r²SCAN+U run on NiGa2TeO6 (space group No. 15) finished: mean Bader charge (Ni) = 1.36 e, mean Bader charge (Ga) = 1.95 e, mean Bader charge (Te) = 2.43 e, mean Bader charge (O) = -1.28 e
r²SCAN run on strontium actinium niobium oxide (Sr2AcNbO6) (space group No. 14) finished: mean Bader charge (Sr) = 1.61 e, mean Bader charge (Ac) = 2.23 e, mean Bader charge (Nb) = 2.87 e, mean Bader charge (O) = -1.39 e
r²SCAN run on hafnium niobium oxide (Hf3NbO) (space group No. 221) finished: mean Bader charge (Hf) = 0.85 e, mean Bader charge (Nb) = -0.96 e, mean Bader charge (O) = -1.57 e
r²SCAN+U run on Sr2MnTaO6 (space group C2/m) finished: mean Bader charge (Sr) = 1.63 e, mean Bader charge (Mn) = 1.87 e, mean Bader charge (Ta) = 2.96 e, mean Bader charge (O) = -1.35 e
r²SCAN run on Nb2RuPtSn2 (space group I-42d) finished: mean Bader charge (Nb) = 1.31 e, mean Bader charge (Ru) = -1.31 e, mean Bader charge (Pt) = -1.75 e, mean Bader charge (Sn) = 0.23 e
r²SCAN+rVV10 run on Rb2UPo3 (space group C2/m) finished: mean Bader charge (Rb) = 0.76 e, mean Bader charge (U) = 1.67 e, mean Bader charge (Po) = -1.06 e
r²SCAN run on Zn2InGa9 intermetallic (space group No. 191) finished: mean Bader charge (Zn) = -0.05 e, mean Bader charge (In) = 0.19 e, mean Bader charge (Ga) = -0.01 e
r²SCAN+rVV10 run on C12H6O4S4 (space group P21/c) finished: mean Bader charge (C) = -0.12 e, mean Bader charge (H) = 0.13 e, mean Bader charge (O) = -1.36 e, mean Bader charge (S) = 1.53 e